Calculated properties

r2SCAN + spin-orbit coupling run on monoclinic ordered SnSe0.25S0.75 (Pm, No. 6), free holes (remark: The undoped crystal's own electrons and holes change the coefficient by 10 μV/K or more up to 10¹⁸ per cm³ at 900 K, and the second set's often at heavier doping and lower temperature too. Those values hang on the gap, and on giving electrons and holes the same relaxation time. r2SCAN usually makes a gap too narrow. HSE06 gives these bands a gap of 0.99 eV) finished: peak τ-scaled power factor σS²/τ at 300 K = 6.2 ×10¹⁰ W/(m K² s), peak τ-scaled power factor σS²/τ at 900 K = 31 ×10¹⁰ W/(m K² s)
r2SCAN+D3(BJ) run on tetragonal beryllium mercury sulfide BeHg3S4 (100) surface (I-42m, No. 121), thickness t = 5.6 Å finished: conduction band minimum below the vacuum level = 5.0 eV
r2SCAN + spin-orbit coupling run on orthorhombic Co-Pt compound Co2Pt7 (Fmmm, No. 69) finished: spin contribution to the magnetization = 0.59 T
DFT-r2SCAN run on trigonal Y3SeS2 (P-3m1, No. 164) finished: Y 4d PDOS per atom integrated over occupied states = 2.2, Se 4p PDOS per atom integrated over occupied states = 4.6, band center ε_4p − E_F of occupied Se states = -5.17 eV, S 3p PDOS per atom integrated over occupied states = 4.6, band center ε_3p − E_F of occupied S states = -5.65 eV
DFT-r2SCAN run on monoclinic lanthanum iridium oxide La5Ir2O12 (C2/m, No. 12) finished: T_MFA = 269 K, spin wave (SW) bandwidth W_SW = 152 meV
PET-OMAD-S (machine-learned potential) run on trigonal GeSi11 (P31m, No. 157) finished: G_VRH = 48.68 GPa, aggregate Young's modulus Y (VRH) = 122.3 GPa, c11 = 152.0 GPa, c12 = 55.01 GPa, c13 = 37.88 GPa, c33 = 185.9 GPa
r2SCAN + spin-orbit coupling run on CuBSeS (I212121) finished: intrinsic a-axis conductivity per unit relaxation time (σ_a/τ) at T = 900 K = 0.00012 ×10¹⁸ per Ω m s, undoped electrical conductivity over relaxation time along the b axis at 900 K = 0.00015 ×10¹⁸ per Ω m s, intrinsic c-axis conductivity per unit relaxation time (σ_c/τ) at T = 900 K = 0.00013 ×10¹⁸ per Ω m s
r2SCAN+U run on orthorhombic barium strontium iron oxide BaSr4Fe5O15 (Cmmm, No. 65) finished: Ba 5p PDOS per atom integrated over occupied states = 5.9, band center ε_5p − E_F of occupied Ba states = -10.20 eV, Fe 3d PDOS per atom integrated over occupied states = 5.6, band center ε_3d − E_F of occupied Fe states = -6.03 eV, O 2p PDOS per atom integrated over occupied states = 5.1, band center ε_2p − E_F of occupied O states = -2.51 eV
PET-MAD-S 1.6 (machine-learned potential) run on tetragonal CdMgSi2As4 (I-4, No. 82), -1.2% strain applied along the [110] axis finished: volume per atom = 24 Å^3/atom
DFT-r2SCAN run on hexagonal La-Co-Ga compound La8CoGa3 (P6_3mc, No. 186) finished: net magnetic moment μ = 0.0 μB/atom
HSEsol run on monoclinic ordered In0.75Al0.25Sb (Pm, No. 6) finished: theoretical widest band gap in the vicinity of the Fermi level = 0.657 eV, theoretical energy separation between the highest filled and lowest empty states = 0.657 eV
DFT-r2SCAN run on hexagonal calcium zinc indium germanide Ca3ZnIn3Ge2 (P-62m, No. 189) (remark: metallic, and in good metals electrons carry most of the heat) finished: Pugh's ratio B/G = 1.58, longitudinal wave velocity = 4.31 km/s, S-wave velocity V_S = 2.52 km/s, average elastic wave velocity v_m = 2.80 km/s, Debye temperature T_D = 290 K, minimum lattice thermal conductivity = 0.63 W m-1 K-1
r2SCAN+rVV10 run on rhombohedral calcium tin bromide Ca3SnBr8 (R-3m, No. 166) finished: formation energy from the elements = -1.9 eV/atom
DFT-PBEsol run on orthorhombic Cd5Zn3Na2P2As4 (Fmm2, No. 42) finished: formation energy from the elements = -0.1 eV/atom
DFT-r2SCAN run on monoclinic lithium scandium neptunium sulfide Li3Sc2NpS6 (C2/m, No. 12) finished: splitting between the top valence band and the next same-spin band = 0.03 eV
DFT-r2SCAN run on RbAu(IO3)4 (C2), at 300 K finished: force from third-order IFCs as % of that from second-order IFCs at classical thermal displacements = 16, four-phonon percentage of the total scattering rate of heat-carrying phonons = 14, coherence contribution to lattice thermal conductivity in percent = 23